Simulation summary

Q: What does r2SCAN give for rhombohedral Zn4CsP3 (R-3m)?
A: The unit cell volume (hexagonal axes) is 512.8 Å³ and the number of formula units Z is 3.

Task: estimate the r2SCAN result for trigonal ordered Ga0.5Al0.5As (P3m1).
Answer: volume of the conventional unit cell 182.5 Å³ and number of atoms in the cell 8

Task: estimate the r²SCAN+rVV10 result for monoclinic AuK3S13 (P2/c).
Answer: cell volume V (Z = 2) 855.4 Å³

Task: estimate the MS0 result for monoclinic InHg2AgTeSe3 (Cm).
Answer: unit cell volume 477.8 Å³ and number of formula units Z 2

Q: What does r2SCAN give for HfPd2Cu (I4/mmm)?
A: The unit cell volume (Z = 2) is 122.0 Å³.

Q: What does r2SCAN give for rhombohedral SnGe3Si6 (R3m)?
A: The cell volume (hexagonal axes) is 667.0 Å³, the number of formula units Z is 3 and the volume per atom is 22.23 Å³.

Q: What does PBEsol give for Zn5HgS2Te4 (P3m1)?
A: The conventional cell volume (12 atoms) is 310.8 Å³.

Q: What does r2SCAN give for rhombohedral Ni3CoTe8 (R-3)?
A: The conventional cell volume (hexagonal axes, Z = 3) is 774.6 Å³.

Q: What does PBEsol give for rhombohedral TiNbCSi (R3m)?
A: The unit-cell volume (hexagonal axes, Z = 3) is 159.7 Å³.

Task: estimate the r²SCAN+rVV10 result for La2Ga2BrCl (P3m1).
Answer: unit cell volume 168.8 Å³, number of atoms in the cell 6 and volume per atom 28.13 Å³

Q: What does r²SCAN+rVV10 give for LiTl2PaSe4 (P2/m)?
A: The volume of the conventional unit cell (8 atoms) is 218.9 Å³.

Task: estimate the PBE result for tetragonal Sn (elemental tin) (I4/mmm).
Answer: unit cell volume 315.7 Å³, number of atoms in the cell 8 and volume per atom 39.46 Å³

Task: estimate the vdW-DF3-opt1 result for orthorhombic YAlO3 (yttrium monoaluminate) (Imma).
Answer: volume of the unit cell (Z = 4) 202.9 Å³

Q: What does MACE-MPA-0 (machine-learned potential) give for cubic TaMg2ScO6 (Fm-3m)?
A: The volume of the unit cell is 518.6 Å³, the number of formula units Z is 4 and the volume per atom is 12.96 Å³.

Task: estimate the r2SCAN result for Ag2CdSiTe4 (Aem2).
Answer: cell volume 1019 Å³ and number of formula units Z 4

Task: estimate the rigid-ion Morse (force field) result for BaSr2Ti3O9 (P-3m1).
Answer: unit cell volume (15 atoms) 184.9 Å³

Task: estimate the r²SCAN+rVV10 result for hexagonal Cu4Y3LuGe4 (P63mc).
Answer: unit-cell volume (Z = 2) 441.4 Å³

Task: estimate the r2SCAN result for Lu2RhCuGe4 (Amm2).
Answer: cell volume V (Z = 2) 289.9 Å³ and volume per atom 18.12 Å³

Task: estimate the r²SCAN+rVV10 result for orthorhombic AlScBa2Te2Se3 (Cmc21).
Answer: unit cell volume (36 atoms) 1116 Å³ and volume per atom 30.99 Å³

Q: What does HSE06 give for orthorhombic CdZnMg3 (Imm2)?
A: The conventional cell volume is 213.3 Å³ and the number of formula units Z is 2.

Task: estimate the r2SCAN result for NaLaGeSe4 (Ama2).
Answer: conventional cell volume (Z = 4) 756.3 Å³

Q: What does PET-OMat-S (machine-learned potential) give for ReWCr10 (P-1)?
A: The unit-cell volume is 147.9 Å³ and the number of atoms in the cell is 12.

Q: What does PET-MAD-S 1.6 (machine-learned potential) give for Mg3Pd4In2 (P-3m1)?
A: The unit cell volume is 152.4 Å³, the number of formula units Z is 1 and the volume per atom is 16.93 Å³.

Q: What does r2SCAN give for orthorhombic OsFr3H7 (Fmm2)?
A: The unit cell volume (44 atoms) is 830.3 Å³.